- Al1 As1 In1 P1 in Pmm2, no. 25: rSCAN unit-cell volume 96.43 Å³, number of formula units Z 1
- Al1 Co1 Rh1 Ru1 in P3m1, no. 156: PET-OMat-S (machine-learned potential) unit cell volume 53.61 Å³, number of atoms in the cell 4, volume per atom 13.40 Å³
- Ga2 Ti1 Zn3 in P4/mmm, no. 123: r²SCAN cell volume V (Z = 2) 176.6 Å³
- Ba1 Mg1 S3 Sr1 in Pnma, no. 62: r2SCAN+rVV10 cell volume V 616.8 Å³, number of atoms in the cell 24
- La2 N3 Ru1 in C2/c, no. 15: r2SCAN+rVV10 unit cell volume (Z = 8) 730.6 Å³, volume per atom 15.22 Å³
- Hf1 Ru2 Si2 in I4/mmm, no. 139: r2SCAN+rVV10 unit cell volume (Z = 2) 152.3 Å³
- K2 Nb1 O6 Ta1 in R3m, no. 160: r2SCAN+rVV10 unit cell volume (hexagonal axes) 381.6 Å³, number of formula units Z 3, volume per atom 12.72 Å³
- Be2HgZnSeTe3 in Pmm2: LDA unit cell volume 192.8 Å³, number of formula units Z 1
- Ge1 Nb1 Ta1 in P3m1, no. 156: PBE cell volume V 55.11 Å³, number of formula units Z 1
- C6H28N6S6Ge2 in P-1, no. 2: r²SCAN unit cell volume 1023 Å³, number of atoms in the cell 96
- Bi1 S2 Tl1 in R-3m, no. 166: PBE volume of the unit cell (hexagonal axes) 339.3 Å³, number of formula units Z 3
- InTa3Se6 in P-62m: PBEsol unit cell volume 246.0 Å³, number of atoms in the cell 10
- Ni2Si in Pmmn: r2SCAN+rVV10 cell volume V 64.09 Å³, number of formula units Z 2, volume per atom 10.68 Å³
- Ge2Zn3O5 in Cm: r2SCAN0 unit-cell volume 269.6 Å³, number of atoms in the cell 20, volume per atom 13.48 Å³
- Mg1 Mn1 N1 Ni2 in P4/mmm, no. 123: r²SCAN unit cell volume 57.84 Å³, number of formula units Z 1
- N7 Sc8 in P-3m1, no. 164: r²SCAN cell volume V 184.7 Å³, number of atoms in the cell 15
- Au1 Cd1 Cs1 Se2 in Cmme, no. 67: PET-OMAD-S (machine-learned potential) volume of the unit cell 596.6 Å³, number of formula units Z 4, volume per atom 29.83 Å³
- N10 Si2 Ta2 Ti5 in R-3m, no. 166: r²SCAN unit cell volume (hexagonal axes) 574.0 Å³, number of atoms in the cell 57
- C1 F1 Hg1 O3 Rb1 in P-6m2, no. 187: PBEsol volume of the conventional unit cell (Z = 1) 106.7 Å³, volume per atom 15.25 Å³
- Si3Ge4 in R-3m: r²SCAN cell volume (hexagonal axes, 42 atoms) 904.5 Å³, volume per atom 21.54 Å³
- Co2 Sc3 Zn1 in P4/mmm, no. 123: PET-OMat-S (machine-learned potential) (remark: not the ground state) unit cell volume (6 atoms) 98.59 Å³, volume per atom 16.43 Å³
- As4 Hf1 Zr1 in Pmn2_1, no. 31: revPBE volume of the conventional unit cell 238.4 Å³, number of formula units Z 2
- SrNiAu11 in C2/m: r²SCAN unit cell volume (Z = 2) 487.8 Å³
- Fe2 Os1 P4 Ru1 in Pm, no. 6: r²SCAN conventional cell volume 98.97 Å³, number of formula units Z 1